Formula; Space group; Functional; Resistivity at 300 K of a square wire 8 nm wide in r2SCAN [μΩ cm]
hexagonal BaCu2Al3; P6/mmm; r2SCAN; 22.4